Simulation summary

r2SCAN with HSE06 band edges run on pyrite-type MgO2, V_Mg (remark: further charges may be stable) finished: emission width at 300 K (electron capture at charge -1) = 0.52 eV
r2SCAN meta-GGA run on Co3Ag2Sn (C2/m) finished: lowest optical phonon at the zone centre (negative if imaginary) = 75.70 cm⁻¹
r2SCAN+U run on CuSmCaO3Cl (P4/nmm) finished: volume = 14.6 Å³/atom
r2SCAN+U run on CuCoP2O8 (P21/m) finished: nearest neighbours (P–O) = 1.50 Å, nearest neighbours (Cu–O) = 1.81 Å, nearest neighbours (Co–O) = 1.91 Å
r2SCAN meta-GGA run on Zn2Hf2Sc (Cmcm) finished: states at the Fermi level per eV per atom of its element (Sc 3d) = 0.90, states at the Fermi level per eV per atom of its element (Hf 5d) = 0.70, states at the Fermi level per eV per atom of its element (Zn 3d) = 0.013
r2SCAN meta-GGA run on PtY4S2 (Cmcm), (011) surface, terminated by Y (out of YS) over S (out of YS) and Y finished: outer atoms move out from slab middle (Y) = -0.30 Å
HSE06 hybrid DFT run on HfMg4S6 (C2/m) finished: theoretical least direct gap = 3.15 eV
r2SCAN+rVV10 run on C2/c Y2SiO5(10-1) on R-3m AgScO2(01-12) finished: work of separation = 1.15 J/m², shortest distance across = 2.14 Å, interface dipole = 0.32 eV